DFT results

Task: estimate the r2SCAN+U+rVV10 result for SnNi2O5 (Cc).
Answer: net magnetization 0.00 μ_B/atom

Task: estimate the r2SCAN+rVV10 result for Pu2NpTl2S6 (C2/m).
Answer: me* 6.30 m_0

Task: estimate the r²SCAN result for the (10-10) facet of NaK3P2O6F2 (P-3m1) (terminated by a half-occupied layer of KNa, with 2 O beneath).
Answer: occupied surface-state level above the bulk VBM 0.12 eV and mean in-plane tensile surface stress -0.1 N/m

Q: What does r²SCAN give for Cu2YLiP2 (P-3m1)?
A: The electron-phonon coupling strength is 0.11, the share of the total EPC constant due to the three lowest-frequency phonon branches is 28 %, the superconducting critical temperature Tc is 0.00 K, the Tc^aniso is 0.00 K, the electronic heat capacity coefficient renormalised by electron-phonon coupling is 0.80 mJ/(K² mol of formula units) and the total density of states at EF (spin up + spin down) is 0.05 per eV per atom.